DFT results

When 2H-CuInO2 in P6_3/mmc, #194 is calculated with PET-OMat-S (machine-learned potential), the unit cell volume is 113.9 Å³ and the number of atoms in the cell is 8.
We ran GGA-PBE on KNaH2Te2 in Pm, #6 and found that its unit cell volume is 174.3 Å³ and its number of formula units Z is 1.
When elpasolite Rb2NaYF6 in Fm-3m is calculated with r2SCAN meta-GGA, the unit cell volume is 688.8 Å³ and the number of atoms in the cell is 40.
When Cd3SeTe2 in P3m1 is calculated with PBEsol+D3, the unit cell volume (Z = 1) is 188.1 Å³.
When indium gallium antimonide (InGaSb2) in P3m1, #156 is calculated with GGA-PBEsol, the unit cell volume is 125.8 Å³ and the number of formula units Z is 1.
We ran r2SCAN meta-GGA on intermetallic InCu2Ga in P4/mmm, #123 and found that its unit cell volume is 61.06 Å³ and its number of formula units Z is 1.
We ran r2SCAN meta-GGA on MgPb4Te3SSe in Cm, #8 and found that its unit cell volume is 608.9 Å³, its number of formula units Z is 2 and its volume per atom is 30.45 Å³.
When Nb3Co2Si in Fd-3m is calculated with r2SCAN meta-GGA, the unit cell volume is 1383 Å³ and the number of formula units Z is 16.
We ran PBE+U on RbCdCoF6 in Imma and found that its unit cell volume is 588.6 Å³, its number of formula units Z is 4 and its volume per atom is 16.35 Å³.
When rock-salt BaO is calculated with r2SCAN meta-GGA, the unit cell volume (Z = 4) is 170.3 Å³.
We ran r2SCAN+rVV10 on antifluorite K2Te and found that its unit cell volume is 537.3 Å³, its number of atoms in the cell is 12 and its volume per atom is 44.77 Å³.
We ran r2SCAN meta-GGA on SrZr(PO4)2 in P-1 and found that its unit cell volume (24 atoms) is 313.4 Å³.
When β-cristobalite SiO2 in I-42d, #122 is calculated with non-SCC DFTB (tight binding), the unit cell volume is 169.0 Å³ and the number of formula units Z is 4.
We ran r2SCAN meta-GGA on potassium cobalt oxide (K3CoO4) in I-42m, #121 and found that its unit cell volume is 287.5 Å³, its number of formula units Z is 2 and its volume per atom is 17.97 Å³.
When intermetallic Cu5NiCo2 in I4/mmm, #139 is calculated with r2SCAN meta-GGA, the unit cell volume (Z = 2) is 182.3 Å³ and the volume per atom is 11.39 Å³.
We ran MS0 on Rb2ScRuO6 in Fm-3m and found that its unit cell volume is 531.1 Å³ and its number of atoms in the cell is 40.
When intermetallic Au7Ag2 in P-31m, #162 is calculated with SevenNet-l3i5 (machine-learned potential), the unit cell volume is 162.8 Å³ and the number of atoms in the cell is 9.
We ran PBE+D3(BJ) on Mo2V2S7Te in P3m1 and found that its unit cell volume is 211.1 Å³, its number of formula units Z is 1 and its volume per atom is 17.59 Å³.
When barium strontium molybdenum oxide (BaSrMo2O6) in Fm-3m, #225 is calculated with PET-OMat-S (machine-learned potential), the unit cell volume is 552.3 Å³, the number of atoms in the cell is 40 and the volume per atom is 13.81 Å³.
When In2AlBSb4 in P-42m, #111 is calculated with r2SCAN meta-GGA, the unit cell volume (Z = 1) is 231.3 Å³ and the volume per atom is 28.91 Å³.
We ran rigid-ion Morse (force field) on SnGe2SiO8 in Imm2, #44 and found that its unit cell volume is 467.7 Å³, its number of formula units Z is 4 and its volume per atom is 9.744 Å³.
When cerium silver tin bromide (CeAg2SnBr8) in P2/m, #10 is calculated with r2SCAN+rVV10, the unit cell volume is 372.8 Å³, the number of formula units Z is 1 and the volume per atom is 31.07 Å³.
When Cs2NpI2Br4 in I4/mmm, #139 is calculated with r2SCAN+rVV10, the unit cell volume (Z = 2) is 718.9 Å³.
We ran HSE06 hybrid DFT on FrTlCl3 in Fm-3m and found that its unit cell volume (Z = 8) is 1445 Å³.
We ran rev-vdW-DF2 on Y4C2Se in R-3m, #166 and found that its unit cell volume (hexagonal axes) is 451.5 Å³ and its number of formula units Z is 3.
When intermetallic Nb2Ta in C2/m, #12 is calculated with r2SCAN+SOC, the unit cell volume (6 atoms) is 108.0 Å³.
When intermetallic Co2PdBi in I4/mmm, #139 is calculated with r2SCAN+rVV10, the unit cell volume (8 atoms) is 123.5 Å³ and the volume per atom is 15.44 Å³.
When zirconium titanium nitride (ZrTi2N3) in P4/mmm, #123 is calculated with r2SCAN+rVV10, the unit cell volume is 125.1 Å³ and the number of atoms in the cell is 12.
We ran r2SCAN meta-GGA on lutetium beryllium oxide (Lu2Be4O) in P-6m2, #187 and found that its unit cell volume (Z = 1) is 94.71 Å³.
When lutetium vanadium sulfide (LuVS4) in I4_1/amd, #141 is calculated with PET-OMAD-S+D3(BJ) (machine-learned potential), the unit cell volume is 518.2 Å³ and the number of formula units Z is 4.
We ran optB86b-vdW on Ti2SiTe2 in R-3m, #166 and found that its unit cell volume (hexagonal axes) is 330.6 Å³ and its number of atoms in the cell is 15.
When potassium lithium zinc fluoride (K3Li2ZnF8) in C2/m, #12 is calculated with r2SCAN meta-GGA, the unit cell volume (28 atoms) is 401.0 Å³.